DFT results

## CaPtBi in F-43m
r²SCAN+rVV10 results
enthalpy of formation: -0.81 eV atom⁻¹